DFT results

Q: What does DFT (PBEsol) give for Lu₂Ni₂Ga in Immm?
A: The unit cell volume is 169.3 Å³ and the number of formula units Z is 2.

Task: estimate the r2SCAN meta-GGA result for Tl3NbO4 in Imm2.
Answer: unit cell volume 342.7 Å³ and number of atoms in the cell 16

Q: What does r2SCAN meta-GGA give for RuZn₇ in Fm3̄m?
A: The unit cell volume is 439.4 Å³ and the number of atoms in the cell is 32.

Task: estimate the AM05 result for fcc Ru.
Answer: unit cell volume 53.15 Å³ and number of atoms in the cell 4

Task: estimate the r2SCAN meta-GGA result for Ti₅MoN₆ in P6₃/mmc.
Answer: unit cell volume (Z = 2) 229.4 Å³

Task: estimate the PBE0 result for ZnBr₂ in I4₁/acd (remark: it relaxed far from the starting structure).
Answer: unit cell volume 3420 Å³, number of atoms in the cell 96 and volume per atom 35.62 Å³

Q: What does r²SCAN+U give for TlNp₆O₁₈ in P1?
A: The unit cell volume is 454.0 Å³ and the number of formula units Z is 1.

Q: What does DFT (PBEsol) give for Na₃PO₄ in I4̄2m?
A: The unit cell volume is 217.9 Å³ and the number of formula units Z is 2.

Task: estimate the DFT (PBEsol) result for Mn₂V₂O₇ in C2/m.
Answer: unit cell volume (22 atoms) 264.5 Å³

Task: estimate the r2SCAN meta-GGA result for Li₄FeNbSi₂O₉(O₂) in Pm.
Answer: unit cell volume 196.3 Å³, number of formula units Z 1 and volume per atom 10.33 Å³

Task: estimate the DFT (PBEsol) result for Co3Ni8 in C2/m.
Answer: unit cell volume 228.6 Å³ and number of atoms in the cell 22

Task: estimate the r2SCAN meta-GGA result for LuCuSe₂ in Pnma.
Answer: unit cell volume 358.4 Å³ and number of atoms in the cell 16

Task: estimate the PET-MAD-S 1.6 (machine-learned potential) result for Hf₂ZrTiO₈ in Cmm2.
Answer: unit cell volume 289.7 Å³ and number of formula units Z 2

Q: What does r2SCAN meta-GGA give for TlPbI3 in Cmcm?
A: The unit cell volume (20 atoms) is 845.1 Å³.

Q: What does PET-MAD-S 1.6 (machine-learned potential) give for RuGa2 in P4/mmm?
A: The unit cell volume (Z = 1) is 50.37 Å³.

Task: estimate the rev-vdW-DF2 result for Na₂RhH₂ in I4/mmm.
Answer: unit cell volume 129.7 Å³, number of atoms in the cell 10 and volume per atom 12.97 Å³

Task: estimate the r2SCAN meta-GGA result for NaGaSn₂F₈ in P1̄.
Answer: unit cell volume (12 atoms) 183.4 Å³ and volume per atom 15.28 Å³

Q: What does r2SCAN meta-GGA give for Mn₅Co in Cmmm?
A: The unit cell volume is 163.0 Å³ and the number of formula units Z is 2.

Q: What does r2SCAN meta-GGA give for Li₂PbF₆ in P3̄1m?
A: The unit cell volume is 101.1 Å³, the number of formula units Z is 1 and the volume per atom is 11.23 Å³.

Q: What does r2SCAN meta-GGA give for Hf₂Be₂C₃ in R3̄m?
A: The unit cell volume (hexagonal axes) is 213.2 Å³ and the number of atoms in the cell is 21.

Q: What does DFT (PBE) give for CrCo₂BSi in Cmcm?
A: The unit cell volume is 206.8 Å³ and the number of formula units Z is 4.

Task: estimate the r²SCAN+U result for Fe₂VO₅F in Pmn2₁.
Answer: unit cell volume 186.8 Å³ and number of atoms in the cell 18

Q: What does HSE06 hybrid DFT give for HfMoCo₄ in F4̄3m?
A: The unit cell volume is 295.1 Å³, the number of atoms in the cell is 24 and the volume per atom is 12.30 Å³.

Task: estimate the r2SCAN meta-GGA result for RaPaN₂ in R3̄m.
Answer: unit cell volume (hexagonal axes) 229.7 Å³, number of formula units Z 3 and volume per atom 19.14 Å³